r²SCAN predicts that pyrite-type osmium diselenide (OsSe2) has a vibrational entropy at 50 K of 4.5 J/(mol K), a vibrational entropy at 100 K of 21.9 J/(mol K), a vibrational entropy at 200 K of 58.5 J/(mol K), a vibrational entropy at 298 K of 84.9 J/(mol K), a vibrational entropy at 600 K of 135.0 J/(mol K) and a vibrational entropy at 1000 K of 172.8 J/(mol K).
PBEsol+DMFT gives NbSe2Te2Zr (#12) a Sommerfeld coefficient γ of 8.736 mJ/(mol K²).
r²SCAN predicts that AuMg4PdRh2 (#166) has an E_hull of 8 meV atom⁻¹, an atomization energy per atom of 3.77 eV per atom, a density of states at the Fermi energy of 0.18 per eV per atom, a γ_band of 3.36 mJ/(mol K²), a ρ of 8.18 g cm⁻³ and an E_form (SOC) of -0.613 eV per atom.
r²SCAN predicts that BeCdP4Sn2 (#82) has a vibrational entropy at 50 K of 25.6 J/(mol K), a vibrational entropy at 100 K of 71.2 J/(mol K), a vibrational entropy at 200 K of 155.2 J/(mol K), a vibrational entropy at 298 K of 220.0 J/(mol K), a vibrational entropy at 600 K of 349.6 J/(mol K) and a vibrational entropy at 1000 K of 448.8 J/(mol K).